Computed values

CaLa2PbO6 (R-3) by DFT-r2SCAN → cell volume (hexagonal axes) 465.4 Å³, number of atoms in the cell 30
TiCo$_3$Pt$_5$ (Imm2) by EAM (force field) → cell volume V 247.7 Å³, number of formula units Z 2
SiPb (P6$_3$mc) by DFT-PBE → unit-cell volume 123.8 Å³, number of formula units Z 2
β-tin Si by DFT-r2SCAN → conventional cell volume (4 atoms) 60.91 Å³, volume per atom 15.23 Å³
KBrF4 (I4/mcm) by optB88-vdW → unit-cell volume 424.0 Å³, number of formula units Z 4, volume per atom 17.67 Å³
rock-salt LuS by DFT-PBE → unit-cell volume (8 atoms) 155.6 Å³, volume per atom 19.45 Å³
BaMg$_2$Au (R3m) by MACE-MPA-0 (machine-learned potential) → unit cell volume (hexagonal axes, 12 atoms) 369.2 Å³
PbV$_2$O$_6$ (C2/m) by rev-vdW-DF2 → unit cell volume (Z = 4) 512.2 Å³
LiLaH$_2$O (Pnma) by DFT-r2SCAN → volume of the unit cell (Z = 4) 210.2 Å³, volume per atom 10.51 Å³
Cu$_2$Al$_2$TeS$_3$ (C2) by DFT-HSE06 → volume of the conventional unit cell 330.9 Å³, number of atoms in the cell 16
PbS$_2$ (Fm$\bar{3}$m) by MACE-MPA-0 (machine-learned potential) → unit-cell volume 290.1 Å³, number of formula units Z 4
GeSnSTe (P4/mmm) by DFT-r2SCAN → unit cell volume 103.7 Å³, number of formula units Z 1, volume per atom 25.93 Å³
Ir$_2$RhAl$_3$ (P4/mmm) by DFT-PBE → conventional cell volume (6 atoms) 81.88 Å³
Ba$_3$Ag$_4$In$_2$ (C2/m) by DFT-r2SCAN → unit cell volume 552.4 Å³, number of atoms in the cell 18, volume per atom 30.69 Å³
Li$_2$MgZr$_2$Cd (P3m1) by DFT-r2SCAN → volume of the unit cell 133.7 Å³, number of atoms in the cell 6
Cs$_2$InSbI$_6$ (R$\bar{3}$) by r2SCAN+rVV10 → cell volume V (hexagonal axes, 30 atoms) 1377 Å³
PtAg2CuAl4 (P3m1) by DFT-r2SCAN → unit-cell volume 126.9 Å³, number of atoms in the cell 8
Ca$_4$PdO$_6$ (R$\bar{3}$c) by DFT-r2SCAN → cell volume V (hexagonal axes, 66 atoms) 834.2 Å³, volume per atom 12.64 Å³
CdSe (Fm-3m) by rev-vdW-DF2 → cell volume (8 atoms) 185.5 Å³
Mn3B4 (C2/m) by DFT-HSE06 (remark: doubtful) → cell volume V (14 atoms) 120.7 Å³, volume per atom 8.625 Å³
ZrBi (P2$_1$3) by HSE12 → volume of the unit cell 192.3 Å³, number of atoms in the cell 8, volume per atom 24.03 Å³
Ga (R$\bar{3}$m) by DFT-PBEsol → cell volume V (hexagonal axes) 790.8 Å³, number of atoms in the cell 36
SnSi$_5$Ge$_6$ (P3m1) by DFT-PBEsol → unit cell volume (12 atoms) 277.6 Å³
SrI2 (P63/mmc) by SevenNet-l3i5 (machine-learned potential) → cell volume V 235.6 Å³, number of atoms in the cell 6, volume per atom 39.27 Å³
cinnabar-type HgSe (P3221) by PET-MAD-S 1.6+D3(BJ) (machine-learned potential) → volume of the unit cell 160.2 Å³, number of formula units Z 3
LaFe$_2$AsN (Cmcm) by DFT-PBEsol → unit cell volume 279.6 Å³, number of atoms in the cell 20
IrNi$_2$Au (Pmmm) by DFT-PBE → volume of the unit cell (Z = 1) 54.46 Å³
RuNiSn$_4$ (R$\bar{3}$m) by PET-OMat-S (machine-learned potential) → cell volume (hexagonal axes, 18 atoms) 382.7 Å³
Ni$_2$TaSi (P4mm) by PW91 → unit cell volume 51.68 Å³, number of formula units Z 1
CsCo$_2$Ta$_3$O$_{10}$ (P4/mmm) by PBE+U → unit cell volume (Z = 1) 238.7 Å³, volume per atom 14.92 Å³
HfPdAgAl (F$\bar{4}$3m) by DFT (LDA) → conventional cell volume 258.5 Å³, number of formula units Z 4, volume per atom 16.16 Å³
trigonal Cd₂AsBr (P3m1) by DFT-PBEsol → conventional cell volume 122.6 Å³, number of atoms in the cell 4, volume per atom 30.65 Å³